* Ni4 O8 Sr1 (#166), start: r²SCAN+U: G₀W₀@r²SCAN+U splitting of the conduction edge between the spins by G0W0 from r2SCAN+U 0.00 eV, splitting of the valence edge between the spins by G0W0 from r2SCAN+U 0.00 eV